Computed values

r2SCAN run on Fr2SiB4O9 (C2) finished: heat of formation = -2.6 eV atom⁻¹